Q: What does HSE06 + spin-orbit coupling give for valence-band holes in AgBS₂ in I4̄2d?
A: The maximum PF/τ at room temperature is 29 ×10¹⁰ W/(m K² s), the maximum PF/τ at 600 K is 72 ×10¹⁰ W/(m K² s) and the maximum PF/τ at 900 K is 100 ×10¹⁰ W/(m K² s).